Crystal	Symmetry	Theory	Remark	Result
Sr2EuSe3	P-3m1, trigonal	r2SCAN+rVV10	-	conventional cell volume (Z = 1) 178.3 Å³
L21 Co2CrGa	-	PET-OMat-S (machine-learned potential)	-	conventional cell volume (16 atoms) 187.3 Å³
Ni15Zn4Sb	P4/mmm, tetragonal	DFT-r2SCAN	-	conventional cell volume (20 atoms) 226.6 Å³
MgPt2In	Cmcm, orthorhombic	r2SCAN+D3(BJ)+SOC	-	conventional cell volume 260.6 Å³; number of atoms in the cell 16
Pb3Pt7Se12	Cm, monoclinic	DFT-HSE06	-	conventional cell volume 1119 Å³; number of formula units Z 2
HfSnO4	Pmmm, orthorhombic	DFT-r2SCAN	-	conventional cell volume 147.5 Å³; number of formula units Z 2; volume per atom 12.29 Å³
SnGe	Imm2, orthorhombic	PET-OMAD-S (machine-learned potential)	-	conventional cell volume 570.8 Å³; number of formula units Z 10
HfAgZn	P-6m2	LAK	-	conventional cell volume 55.69 Å³; number of atoms in the cell 3
Sr2InSnN	P2_1/m, monoclinic	r2SCAN+rVV10	-	conventional cell volume 270.8 Å³; number of formula units Z 2
NaBa5(BO3)3Te	I4cm, tetragonal	DFT-HSE06	-	conventional cell volume (152 atoms) 2839 Å³
SrBe2F6	P2, monoclinic	DFT-r2SCAN	-	conventional cell volume (9 atoms) 112.9 Å³; volume per atom 12.54 Å³
MgNiSb	Pnma, orthorhombic	DFT-r2SCAN	-	conventional cell volume 217.9 Å³; number of atoms in the cell 12
MgCdZnO3	P3m1, trigonal	MACE-MPA-0+D3(BJ) (machine-learned potential)	-	conventional cell volume (Z = 1) 80.59 Å³
CaPd2Sn	R-3m	DFT-HSE06	-	conventional cell volume (hexagonal axes) 257.2 Å³; number of formula units Z 3
Hg9Cd5Zn6Te4S16	P-4, tetragonal	r2SCAN+rVV10	-	conventional cell volume 994.4 Å³; number of formula units Z 1
Pd2PtTe6	R-3, rhombohedral	PET-OMAD-S (machine-learned potential)	-	conventional cell volume (hexagonal axes) 644.5 Å³; number of formula units Z 3; volume per atom 23.87 Å³
Cd2ZnS2Se	P3m1	PET-OMAD-S (machine-learned potential)	-	conventional cell volume 143.3 Å³; number of atoms in the cell 6; volume per atom 23.88 Å³
Li6TlNbO6	R-3m, rhombohedral	DFT-r2SCAN	-	conventional cell volume (hexagonal axes, 42 atoms) 426.7 Å³; volume per atom 10.16 Å³
KBaScGe2O7	Cc, monoclinic	DFT-PBEsol	-	conventional cell volume 681.1 Å³; number of formula units Z 4
Sr2MgWO6	P4/mbm, tetragonal	DFT-PBEsol	-	conventional cell volume 251.1 Å³; number of formula units Z 2
SeS2	P63/mmc	PBEsol+D3(BJ)	doubtful: it relaxed to a cell whose proportions differ from the given one's by over 8%	conventional cell volume 103.0 Å³; number of formula units Z 2
Pb2Ge3SeTe4	Imm2, orthorhombic	DFT-HSE06	-	conventional cell volume (Z = 2) 603.7 Å³
BePb4S5	R-3m, rhombohedral	MACE-MPA-0 (machine-learned potential)	-	conventional cell volume (hexagonal axes, Z = 3) 711.0 Å³
LuZrAu4	C2/m	DFT-PBE	-	conventional cell volume (12 atoms) 235.8 Å³; volume per atom 19.65 Å³